Calculated properties

Task: estimate the CHGNet 0.3.0 (machine-learned potential) result for CsCl-type CoTi.
Answer: cell volume V 26.51 Å³ and number of formula units Z 1

Task: estimate the r2SCAN result for BiPd2Sr2 in Immm.
Answer: cell volume V 261.6 Å³ and number of formula units Z 2

Q: What does PET-OMat-S (machine-learned potential) give for MoNi5Al4 in P4/mmm?
A: The cell volume V (Z = 1) is 122.2 Å³.

Q: What does r2SCAN give for Cu3Pd8 in C2/m?
A: The cell volume V (22 atoms) is 309.9 Å³.

Q: What does HSE06 give for AlAsGa3N3 in Pm?
A: The cell volume V is 108.3 Å³ and the number of atoms in the cell is 8.

Q: What does PET-OMat-S (machine-learned potential) give for Cu2Ni in Fm-3m?
A: The cell volume V (12 atoms) is 163.0 Å³.

Task: estimate the r2SCAN+rVV10 result for MgSc2Te4 in R-3m.
Answer: cell volume V (hexagonal axes, 21 atoms) 607.3 Å³

Task: estimate the rev-vdW-DF2 result for In2NP in P-6m2.
Answer: cell volume V 99.73 Å³ and number of atoms in the cell 4